Simulation summary

## C$_4$H$_6$N$_4$O$_4$ [P$\bar{1}$, no. 2]
DFT-HSE06 results
computed direct gap E$_g$^dir: 2.96 eV
computed band gap with SOC: 2.92 eV

## iron(III) tantalate [Cm, no. 8]
DFT-HSE06 results
computed direct gap E$_g$^dir: 3.51 eV

## LiGa(NH$_2$)$_4$ [P2$_1$, no. 4]
DFT-HSE06 results
computed direct gap E$_g$^dir: 4.60 eV
computed band gap with SOC: 4.60 eV

## TlBa$_2$LaSe$_4$ [P2/m, no. 10]
r²SCAN+rVV10 results
computed direct gap E$_g$^dir: 1.46 eV
computed band gap with SOC: 0.83 eV

## KFeCr$_2$O$_7$(O$_2$) [P2$_1$/m, no. 11]
r²SCAN+U results
computed direct gap E$_g$^dir: 0.74 eV

## Rb$_2$Np$_2$ZrS$_6$ [C2/m, no. 12]
r²SCAN+rVV10 results
computed direct gap E$_g$^dir: 0.62 eV

## KSb [P2$_1$/c, no. 14]
revPBE results
computed direct gap E$_g$^dir: 0.68 eV
lab value: band gap = 0.9 eV

## Mn$_2$O(PO$_4$) [Pnma, no. 62]
DFT-HSE06 results
computed direct gap E$_g$^dir: 2.08 eV